Computed values

Formula; Space group; Method; Result
MgZnTe2; Pmn21; r2SCAN+rVV10; electron effective mass m* 0.23 m_0
β-lanthanum disulphide; -; DFT (r2SCAN); incompressibility 71 GPa